According to r2SCAN, a neutral Pd vacancy in SrZrPd2 (P4/mmm) (32-atom cell) has a mean outward shift of the defect site's first shell of neighbours of -0.040 Å and a largest shift of a host atom of 0.166 Å.
According to r2SCAN, a neutral Al-on-As antisite defect (site 3 of 4) in In6AlP3As4 (Cm) (calculated in a cell of 42 atoms) has a mean outward shift of the defect site's first shell of neighbours of 0.098 Å and a largest shift of a host atom of 0.120 Å.